{"compound": "cubic AlNiRuMg", "space_group": "F4̄3m", "method": "HSE06", "remark": "doubtful: it includes the strain energy of another functional's geometry", "E_f [eV per atom]": -0.48}